First-principles data

CsKGeBr4 in I4mm
functional: r2SCAN+rVV10
EFG V<sub>zz</sub> (Cs): -0.54 ×10²¹ V/m²
electric field gradient asymmetry η at the cesium nucleus: 0.00
Cs quadrupolar coupling magnitude: 0.045 MHz
position of the highest-frequency peak in the cesium NQR spectrum: 0.010 MHz
EFG V<sub>zz</sub> (K): -0.95 ×10²¹ V/m²
electric field gradient asymmetry η at the potassium nucleus: 0.00

sodium silver yttrium chloride NaAg<sub>2</sub>YCl<sub>6</sub> in R3
functional: r2SCAN+rVV10
EFG V<sub>zz</sub> (Na): 0.062 ×10²¹ V/m²
electric field gradient asymmetry η at the sodium nucleus: 0.00
Na quadrupolar coupling magnitude: 0.157 MHz
position of the highest-frequency peak in the sodium NQR spectrum: 0.078 MHz
EFG V<sub>zz</sub> (Y): -0.054 ×10²¹ V/m²
electric field gradient asymmetry η at the yttrium nucleus: 0.00

(NH4)2PO3F·H2O in P21/c
functional: r2SCAN+rVV10
EFG V<sub>zz</sub> (P): 8.23 ×10²¹ V/m²
electric field gradient asymmetry η at the phosphorus nucleus: 0.05
EFG V<sub>zz</sub> (F): 16.1 ×10²¹ V/m²
electric field gradient asymmetry η at the fluorine nucleus: 0.01

C<sub>14</sub>H<sub>15</sub>BrO in P2<sub>1</sub>
functional: r2SCAN+rVV10
EFG V<sub>zz</sub> (O): -17.8 ×10²¹ V/m²
electric field gradient asymmetry η at the oxygen nucleus: 0.22
O quadrupolar coupling magnitude: 11.0 MHz
position of the highest-frequency peak in the oxygen NQR spectrum: 3.27 MHz
EFG V<sub>zz</sub> (Br): 73.9 ×10²¹ V/m²
electric field gradient asymmetry η at the bromine nucleus: 0.10

BaPdNpS3 in P21/m
functional: r²SCAN
EFG V<sub>zz</sub> (Ba): -6.36 ×10²¹ V/m²
electric field gradient asymmetry η at the barium nucleus: 0.09
Ba quadrupolar coupling magnitude: 36.3 MHz
position of the highest-frequency peak in the barium NQR spectrum: 18.2 MHz

InSb<sub>3</sub>S<sub>6</sub> in Cmc2<sub>1</sub>
functional: r2SCAN+rVV10
EFG V<sub>zz</sub> (In): 8.57 ×10²¹ V/m²
electric field gradient asymmetry η at the indium nucleus: 0.83
In quadrupolar coupling magnitude: 160 MHz
position of the highest-frequency peak in the indium NQR spectrum: 25.1 MHz

Ca-Ag-Au compound Ca<sub>2</sub>AgAu in Amm2
functional: r²SCAN
EFG V<sub>zz</sub> (Ag): 5.72 ×10²¹ V/m²
electric field gradient asymmetry η at the silver nucleus: 0.84

rhodium zinc germanide Rh<sub>4</sub>Zn<sub>3</sub>Ge in R-3m
functional: r²SCAN
EFG V<sub>zz</sub> (Ge): -2.44 ×10²¹ V/m²
electric field gradient asymmetry η at the germanium nucleus: 0.00
Ge quadrupolar coupling magnitude: 11.5 MHz
position of the highest-frequency peak in the germanium NQR spectrum: 1.92 MHz